DFT results

Within DFT (r2SCAN), RbCoH4 in C2/m is found to have a distance to the next valence band of 0.28 eV. silver aluminum selenide (AgAlSe2) in P3m1 was studied in DFT (r2SCAN), where its distance to the next valence band equals 0.09 eV. Within r²SCAN+rVV10, ZnIn2SnAs4 in I-42m is found to have a distance to the next valence band of 0.00 eV. Within DFT (r2SCAN), RbRhSe2 in R-3m is found to have a distance to the next valence band of 0.28 eV. Cs2KF3 in Immm was studied in DFT (r2SCAN), where its distance to the next valence band equals 0.01 eV. thorium tin chloride (ThSnCl6) in P-31c was studied in r²SCAN+rVV10, where its distance to the next valence band equals 0.50 eV. Within DFT (r2SCAN), InAl2N3 in Cc is found to have a distance to the next valence band of 0.04 eV. F2N3OP in P-1 was studied in r²SCAN+rVV10, where its distance to the next valence band equals 0.01 eV.